DFT results

When Heusler Co2MnGa (space group Fm-3m) is calculated with r2SCAN-L, the volume of the unit cell is 183.6 Å³ and the number of formula units Z is 4.
When ZrTaSnSe6 (space group #156) is calculated with vdW-DF-cx, the unit cell volume (Z = 1) is 214.2 Å³.
When theta-tantalum nitride (space group #187) is calculated with DFT (PBE), the unit cell volume is 21.89 Å³, the number of formula units Z is 1 and the volume per atom is 10.94 Å³.
When B2 ErAu is calculated with r2SCAN meta-GGA, the conventional cell volume is 44.26 Å³, the number of atoms in the cell is 2 and the volume per atom is 22.13 Å³.
When LaCu2 (space group #191) is calculated with RPBE, the cell volume (Z = 1) is 65.34 Å³.
When Pd2CuGe (space group #225) is calculated with DFT (PBEsol), the conventional cell volume (Z = 4) is 218.8 Å³.
We ran DFT (PBE) on Tl2Al2P2SbAs (space group Pm) and found that its volume of the conventional unit cell (8 atoms) is 220.0 Å³.
When Ti3Pd (space group #221) is calculated with r2SCAN meta-GGA, the unit cell volume (4 atoms) is 65.01 Å³.
When ScTeSe (space group P-1) is calculated with r2SCAN+rVV10, the volume of the unit cell (6 atoms) is 154.2 Å³.
When cristobalite-type boron arsenate is calculated with PET-OMat-S (machine-learned potential), the unit cell volume is 144.4 Å³, the number of formula units Z is 2 and the volume per atom is 12.03 Å³.
When Ca2Sb (space group #139) is calculated with r2SCAN+rVV10, the cell volume V (Z = 4) is 374.3 Å³.
When CsPbCl3 (cesium lead chloride) (space group #140) is calculated with DFT (PBEsol), the conventional cell volume (Z = 4) is 686.0 Å³.
We ran PET-OMAD-S+D3(BJ) (machine-learned potential) on rock-salt magnesium telluride and found that its unit-cell volume is 195.8 Å³, its number of atoms in the cell is 8 and its volume per atom is 24.48 Å³.
We ran DFT (PBEsol) on Ta2AgPdAl2 (space group #12) and found that its volume of the unit cell is 187.7 Å³ and its number of formula units Z is 2.
When WMoCuAl5 (space group #123) is calculated with EAM (force field), the conventional cell volume (8 atoms) is 129.3 Å³ and the volume per atom is 16.17 Å³.
When Pb4Zn4Se7Te (space group #156) is calculated with DFT (PBEsol), the unit cell volume is 470.8 Å³ and the number of formula units Z is 1.
When LaLuP2 (space group #123) is calculated with DFT (PBEsol), the volume of the conventional unit cell (4 atoms) is 94.64 Å³.
We ran DFT (PBEsol) on WFe3 (space group Cmcm) and found that its cell volume is 191.2 Å³ and its number of atoms in the cell is 16.
We ran r2SCAN meta-GGA on Mn3Ni2Be20Al5 (space group #160) and found that its unit cell volume (hexagonal axes, 90 atoms) is 854.1 Å³ and its volume per atom is 9.490 Å³.
We ran r2SCAN meta-GGA on KTe (dipotassium ditelluride) (space group #55) and found that its volume of the conventional unit cell (8 atoms) is 288.7 Å³.
When V4Ni4SnSi3 (space group #215) is calculated with DFT (PBE), the volume of the conventional unit cell (12 atoms) is 174.4 Å³.
When AuHg2InTe4 (space group #121) is calculated with DFT-LDA, the unit cell volume is 520.4 Å³ and the number of formula units Z is 2.
We ran SevenNet-l3i5+D3(BJ) (machine-learned potential) on ScTaO4 (space group Cmmm) and found that its unit cell volume (Z = 2) is 144.1 Å³ and its volume per atom is 12.01 Å³.
When Cd4SnS3Te2 (space group I4mm) is calculated with PET-OMat-S (machine-learned potential), the unit cell volume is 506.3 Å³ and the number of atoms in the cell is 20.